Compound & Symmetry & Theory & Remark & Result \\
\hline
SrZrRhAl & F-43m & PET-OMat-S (machine-learned potential) & - & unit cell volume (Z = 4) 319.8 Å³ \\
Al₃Pd₂Sm & P6/mmm & r²SCAN & - & unit cell volume (6 atoms) 106.7 Å³ \\
Zr₂SeS & P4₂/n & r²SCAN & - & unit cell volume 731.5 Å³; number of formula units Z 8 \\
NbCu₂CsTe₄ & Ama2 & r²SCAN+rVV10 & - & unit cell volume (Z = 4) 1023 Å³ \\
V₂Hf₂C₃As & P6₃/mmc & PBEsol & - & unit cell volume (Z = 2) 190.6 Å³ \\
PbAl₂ & I4/mmm & PET-OMAD-S (machine-learned potential) & doubtful: it relaxed to a cell whose proportions differ from the given one's by over 8% & unit cell volume (6 atoms) 130.3 Å³ \\
WTaC & P3m1 & PET-OMAD-S (machine-learned potential) & - & unit cell volume (Z = 1) 38.74 Å³ \\
BiF5 & C2/c & r²SCAN+D4 & - & unit cell volume (24 atoms) 352.3 Å³; volume per atom 14.68 Å³ \\